| Formula | Symmetry | Functional | Remark | Result |
|---|---|---|---|---|
| BaBe3O4 | P6322 | r2SCAN meta-GGA | - | unit cell volume (Z = 2) 172.6 Å³ |
| pyroxene NaMnGe2O6 | - | r2SCAN+U | - | unit cell volume 464.8 Å³; number of formula units Z 4; volume per atom 11.62 Å³ |
| rhombohedral iron(III) oxide (Fe2O3) | R-3c | PET-OMat-S (machine-learned potential) | - | unit cell volume (hexagonal axes) 318.8 Å³; number of formula units Z 6 |
| orthorhombic vanadium ditelluride (VTe2) | Pnnm | r2SCAN+rVV10 | - | unit cell volume (Z = 2) 157.0 Å³; volume per atom 26.16 Å³ |
| monoclinic Ag2CdSiSeTe3 | Cm | PET-OMat-S (machine-learned potential) | - | unit cell volume (16 atoms) 493.3 Å³ |
| tetragonal Tm5Al3 | I4/mcm | r2SCAN meta-GGA | - | unit cell volume (Z = 4) 790.4 Å³ |
| trigonal Sc3V6C8 | P31m | r2SCAN meta-GGA | - | unit cell volume 179.0 Å³; number of atoms in the cell 17 |
| tetragonal CsTlIBr | P4/mmm | DFT (PBE) | - | unit cell volume 197.9 Å³; number of atoms in the cell 4 |
| tetragonal Ga3P2As | I-4m2 | r2SCAN meta-GGA | - | unit cell volume 252.3 Å³; number of atoms in the cell 12; volume per atom 21.03 Å³ |
| hexagonal LaPtP | P-6m2 | DFT (PBEsol) | - | unit cell volume 61.64 Å³; number of formula units Z 1; volume per atom 20.55 Å³ |
| rhombohedral Cu3PdNi4 | R-3m | DFT (PBEsol) | - | unit cell volume (hexagonal axes) 270.9 Å³; number of formula units Z 3; volume per atom 11.29 Å³ |
| orthorhombic BaPO2I | Cmcm | SevenNet-0 (machine-learned potential) | - | unit cell volume (20 atoms) 472.0 Å³ |
| monoclinic TaSbO4 | C2/c | HSE06 hybrid DFT | - | unit cell volume 328.8 Å³; number of formula units Z 4 |
| wurtzite InN | P63mc | LAK | - | unit cell volume (Z = 2) 64.87 Å³; volume per atom 16.22 Å³ |
| orthorhombic SrMgGe3 | Cmcm | r2SCAN meta-GGA | - | unit cell volume 469.2 Å³; number of atoms in the cell 20 |
| monoclinic HfZrN | Pm | PET-OMat-S (machine-learned potential) | - | unit cell volume 190.0 Å³; number of formula units Z 4 |
| rhombohedral La2NiGa | R3m | MACE-MPA-0 (machine-learned potential) | doubtful: it relaxed to a cell whose proportions differ from the given one's by over 8% | unit cell volume (hexagonal axes) 282.8 Å³; number of atoms in the cell 12 |
| monoclinic SrBiO3 | - | DFT (PBE) | - | unit cell volume (Z = 4) 319.2 Å³ |
| rhombohedral NaZr2AsTe2 | R-3m | r2SCAN meta-GGA | - | unit cell volume (hexagonal axes, 18 atoms) 454.9 Å³ |
| orthorhombic Mg2Zn2STeSe2 | Pmm2 | DFT (PBEsol) | - | unit cell volume 198.0 Å³; number of atoms in the cell 8 |
| CdHg2ZnS4 | Cm | Stillinger-Weber (force field) | - | unit cell volume 378.0 Å³; number of formula units Z 2 |
| tetragonal V3In | P4/mmm | MACE-MPA-0 (machine-learned potential) | - | unit cell volume 61.44 Å³; number of formula units Z 1; volume per atom 15.36 Å³ |
| monoclinic C22H14N2 | P21/c | HSE06+D3 | - | unit cell volume (Z = 2) 705.9 Å³ |
| Ta3NbO10 | Amm2 | DFT (PBEsol) | - | unit cell volume 482.5 Å³; number of formula units Z 2 |